DFT results

Q: What does r²SCAN give for La11Al12O35 (Amm2)?
A: The unit cell volume (116 atoms) is 1302 Å³.

Q: What does r²SCAN give for NiAl4Sn (#123)?
A: The unit cell volume is 110.3 Å³ and the number of formula units Z is 1.

Q: What does EAM (force field) give for Mg4Pt2PdAg (#166)?
A: The unit cell volume (hexagonal axes) is 435.3 Å³ and the number of formula units Z is 3.

Task: estimate the r2SCAN-L result for heptachromium tricarbide (#62).
Answer: unit cell volume (Z = 4) 374.0 Å³